Simulation summary

compound	space group	system	method	remark	net spin moment of the cell [μB]	largest spin moment on one atom [μB]
MgCd2HgTe4	I-4	tellurium-site arsenic, 1 in 16	r2SCAN+D3(BJ)-ATM	doubtful	0.250	0.059
Rb2PbTe2	Ibam	lead-site indium, 1 in 6	r2SCAN	-	1	0.213
barium nickel trioxide	P6_3mc	nickel-site magnesium, 1 in 6	PBEsol	-	1.945	0.222
Cu2CdSiSe4	Pmn21	Ta substituting for Cd, 1 in 4	PBEsol	-	0.925	0.442